Task: estimate the PET-OMAD-S (machine-learned potential) result for the neutral nitrogen vacancy (VN) (site 3 of 6) in ordered W0.375Mo0.625N (Cm) (relative to the pure elements, supercell of 32 atoms).
Answer: defect formation energy 2.18 eV